DFT results

crystal & symmetry & theory & remark & result \\
\hline
omega-molybdenum & - & DFT (PBE) & - & cell volume (3 atoms) 48.30 Å³ \\
K3Cr2P3S12 & P21/c & rev-vdW-DF2 & it relaxed far from the starting structure & conventional cell volume 2053 Å³; number of atoms in the cell 80 \\
GeSi2 & P-3m1 & DFT (PBEsol) & - & unit cell volume (Z = 2) 125.2 Å³ \\
NbTi2CN2 & Imm2 & DFT (r2SCAN) & - & unit-cell volume 122.0 Å³; number of formula units Z 2 \\
MgFe4Sn6 & I-42m & SevenNet-0 (machine-learned potential) & - & unit cell volume 415.2 Å³; number of formula units Z 2; volume per atom 18.87 Å³ \\
C16H4F6P2Se2 & P-1 & rVV10 & - & cell volume V (Z = 1) 380.6 Å³; volume per atom 12.69 Å³ \\
nickel & Im-3m & DFT (PBE) & - & volume of the unit cell (2 atoms) 21.93 Å³; volume per atom 10.96 Å³ \\
chalcopyrite copper aluminum diselenide & I-42d & SevenNet-0 (machine-learned potential) & - & cell volume V 355.8 Å³; number of atoms in the cell 16; volume per atom 22.24 Å³ \\
Cu2PbSiS4 & P3_121 & DFT (r2SCAN) & - & volume of the conventional unit cell 478.8 Å³; number of formula units Z 3; volume per atom 19.95 Å³ \\
WRu3Si4 & R3 & optB88-vdW & - & unit cell volume (hexagonal axes) 330.1 Å³; number of formula units Z 3; volume per atom 13.76 Å³ \\
CuPbSTe & R3m & rev-vdW-DF2 & - & conventional cell volume (hexagonal axes) 298.3 Å³; number of formula units Z 3 \\
alpha-cristobalite silica & P4_12_12 & MACE-MPA-0 (machine-learned potential) & - & volume of the unit cell (Z = 4) 186.1 Å³ \\